DFT results

PBEsol run on Fe2CoNi5 in Pmmm, +2.4% uniaxial strain along [001] finished: maximum first-shell Co–neighbour separation r_max = 2.491 Å, average lateral strain = -0.825 %